First-principles data

| compound | space group | method | remark | result |
|---|---|---|---|---|
| NbCoPb | F4̄3m | LDA | - | unit cell volume (Z = 4) 210.5 Å³ |
| Mo₄AlGeC₂ | P6̄m2 | r²SCAN | - | unit cell volume 106.2 Å³; number of atoms in the cell 8 |
| Mg₇Si₄O₁₄(OH)₂ | C2 | PBE+D3 | - | unit cell volume 543.5 Å³; number of formula units Z 2; volume per atom 9.370 Å³ |
| MgCd₂SSe₂ | Imm2 | B3PW91 | - | unit cell volume 323.7 Å³; number of formula units Z 2 |
| K₂IBr₃ | C2/m | r²SCAN | - | unit cell volume 489.2 Å³; number of formula units Z 2 |
| Ni₃ScF₁₅ | P6₃ | r²SCAN | - | unit cell volume 494.8 Å³; number of atoms in the cell 38; volume per atom 13.02 Å³ |
| vacancy-ordered double perovskite Cs₂PtCl₆ | Fm3̄m | r²SCAN | - | unit cell volume (Z = 4) 1105 Å³ |
| Bi₁₀Mo₃O₂₄ | C2 | r²SCAN | - | unit cell volume (74 atoms) 1166 Å³ |
| MgCdTe₂ | C2/m | r²SCAN | - | unit cell volume (16 atoms) 437.2 Å³ |
| Sr₂OPo | P4/nmm | r²SCAN | - | unit cell volume 226.7 Å³; number of formula units Z 2 |
| Hf₃Zr₃N₈ | R3̄m | r2SCAN+rVV10 | - | unit cell volume (hexagonal axes, 42 atoms) 560.3 Å³ |
| ZnAg2SiTe4 | I-42m | PBEsol | - | unit cell volume 464.9 Å³; number of formula units Z 2; volume per atom 29.06 Å³ |
| Ni₅Pd₃ | P4/mmm | r²SCAN | - | unit cell volume (Z = 1) 98.16 Å³ |
| GaVO₄ | I4₁/amd | HSE06 | - | unit cell volume (24 atoms) 274.5 Å³; volume per atom 11.44 Å³ |
| face-centered cubic Ag | - | WC | - | unit cell volume 67.86 Å³; number of atoms in the cell 4; volume per atom 16.96 Å³ |
| LaGa₂Si₂ | P3̄m1 | r2SCAN+rVV10 | - | unit cell volume 107.9 Å³; number of atoms in the cell 5 |
| Mn8O | Fm-3m | r²SCAN | doubtful: the cell isn't fully relaxed | unit cell volume (36 atoms) 499.8 Å³; volume per atom 13.88 Å³ |
| AlSiCN | Pca21 | r²SCAN | - | unit cell volume 166.2 Å³; number of formula units Z 4; volume per atom 10.39 Å³ |
| Mg₂SSe | Ima2 | PET-OMat-S (machine-learned potential) | - | unit cell volume (32 atoms) 799.3 Å³ |
| cristobalite-type BPO4 | I-4 | PBE+D3(BJ) | - | unit cell volume 125.7 Å³; number of formula units Z 2 |
| KAg₂BiCl₆ | R3̄ | r²SCAN | - | unit cell volume (hexagonal axes) 927.5 Å³; number of formula units Z 3 |
| Mn₅CoPt₂ | I4/mmm | PBEsol | doubtful | unit cell volume (16 atoms) 190.5 Å³; volume per atom 11.91 Å³ |
| Lu₂CdSe₄ | Pnma | r2SCAN+rVV10 | - | unit cell volume 747.0 Å³; number of formula units Z 4; volume per atom 26.68 Å³ |
| Sr₃HgSb₂O₉ | P3̄m1 | r²SCAN | - | unit cell volume 211.8 Å³; number of atoms in the cell 15 |
| InGa₂N₃ | Cmc2₁ | r²SCAN | - | unit cell volume (Z = 4) 302.6 Å³ |
| Ca₃Ga₂P₄ | Pnnm | r²SCAN | - | unit cell volume (18 atoms) 396.7 Å³ |
| BaTlSb | P6₃mc | PET-OMat-S (machine-learned potential) | - | unit cell volume (6 atoms) 241.6 Å³ |
| Ga₂AlSb₃ | I4̄m2 | LDA | - | unit cell volume (Z = 2) 335.9 Å³ |
| SrCeN₂ | R3̄m | r²SCAN | - | unit cell volume (hexagonal axes, 12 atoms) 205.7 Å³ |
| TiO2 | P3221 | Buckingham (force field) | - | unit cell volume 192.6 Å³; number of atoms in the cell 9 |
| W₂MoO₉ | P3̄m1 | PBEsol | - | unit cell volume (12 atoms) 164.9 Å³; volume per atom 13.74 Å³ |
| Cs₅Nb₂S₄Br₉ | Immm | PBE | - | unit cell volume 1485 Å³; number of formula units Z 2 |